{"formula": "MgHfNiPt", "sg": "F-43m", "xc": "r2SCAN meta-GGA", "average atomic basin volume of magnesium from Bader analysis [Å³]": 5.2, "average atomic basin volume of hafnium from Bader analysis [Å³]": 13.3, "average atomic basin volume of nickel from Bader analysis [Å³]": 17.7, "average atomic basin volume of platinum from Bader analysis [Å³]": 27.4}
{"formula": "ScCuAl5", "sg": "P4/mmm", "xc": "r2SCAN meta-GGA", "average atomic basin volume of scandium from Bader analysis [Å³]": 11.5, "average atomic basin volume of copper from Bader analysis [Å³]": 26.3, "average atomic basin volume of aluminum from Bader analysis [Å³]": 15.6}